Ga2AlP3 (P3m1) | LDA | unit cell volume 120.5 Å³ | number of atoms in the cell 6